Formula; Space group; System; Functional; Remark; Result
AlCd2PO2; Cmc21, orthorhombic; -; r2SCAN+D3(BJ); -; enthalpy of formation -1.30 eV/atom
Ni2Pd2Si; Cmmm; 1 + 1 superlattice; PBEsol; -; cell volume per atom 13.1 A^3/atom
InGeWO6; P42nm; at 600 K; r2SCAN+U; -; "wavenumber below which vibrational modes carry 50% of the heat current 76 1/cm; wavenumber below which vibrational modes carry 90% of the heat current 202 1/cm"
In6Co; P4/mmm, tetragonal; substitutional Mg impurity at the In site (site 2 of 3), substitution level 1/24; HSE06; -; density of electronic states g(E) within roughly 0.4 eV on either side of the Fermi level 0.481 states/eV per atom
Al2Ir2NiMnV2; P-4m2, tetragonal; -; r2SCAN; -; "lightness in the CIE L*a*b* color space 76; CIELAB a* 0.00; yellowness (b*) 0.00; chroma in the CIE L*a*b* colour space 0.00"
Nb2AlC(0001) grown on KZnF3(110), coincidence cell 2; -; -; r2SCAN+rVV10; this method failed a lab check: work of separation; work of interfacial separation 1.71 J m⁻²
thallium bismuth selenide (TlBiSe2); R-3m, rhombohedral; -; r2SCAN+rVV10; -; "equilibrium crystal shape (ECS) elongation 1; flatness of the equilibrium crystal shape 1.231; Wulff area ratio A_{hkl}/A_total for the dominant form 33 %; surface energy weighted by Wulff facet area fractions 0.40 J m⁻²; formation energy at a particle size of 5 nm -0.411 eV/atom; Wadell sphericity of the Wulff polyhedron 0.93"
V2CrRbO7; P2/c, monoclinic; -; r2SCAN+U; -; "per-axis rms displacement of Rb atoms from equilibrium at 0 K 0.051 Å; per-axis rms displacement of Cr atoms from equilibrium at 0 K 0.037 Å; per-axis rms displacement of V atoms from equilibrium at 0 K 0.038 Å; per-axis rms displacement of O atoms from equilibrium at 0 K 0.057 Å"
CaGe2Cl6; P21/c, monoclinic; -; r2SCAN+rVV10; -; "mass density 2.70 g/cc; E_compound − E_competing phases 35 meV atom⁻¹; cohesive energy 3.57 eV/atom"
Ga2O2ClBr; Pmm2; -; HSE06+D3; -; cell volume per atom 17.2 A^3/atom
Fe3Mo2Si; P63/mmc, hexagonal; -; r2SCAN; -; "site magnetic moment (max.) 2.48 μB; μ_0M 1.13 T; abs(P(E_F)) 9 %; energy of the lowest non-ferromagnetic order relative to the ferromagnetic state 15 meV per magnetic atom"
CaNiO(AsO4); P212121; -; r2SCAN+U; -; "V_zz(Ca) -4.15 ×10²¹ V/m²; η_Q(Ca) 0.36; absolute value of eQV_zz/h at the calcium nucleus 4.10 MHz; highest nuclear quadrupole resonance frequency of calcium 0.867 MHz; V_zz(Ni) -2.96 ×10²¹ V/m²; η_Q(Ni) 0.57"
TiAl2Cl8; C2/c, monoclinic; -; HSE06; -; largest sphere-integrated Ti moment magnitude 1.57 μB
Zn5Rh2La; Immm, orthorhombic; (010)-oriented surface, film thickness 7.5 Å; r2SCAN; -; "average nearest-neighbor distance ⟨d_NN⟩ 2.569 Å; z_max − z_min of the slab's atomic positions 6.201 Å; minimum interatomic distance 2.490 Å"
CuGdGe; P63/mmc, hexagonal; -; r2SCAN; -; magnetic moment per atom 0.00 μB/atom
Ca5Ir3O12; P-62m; Sn substituting for Ir, 1 in 6; r2SCAN+SOC; doubtful: it includes the strain energy of another functional's geometry; ΔE_sub -2.42 eV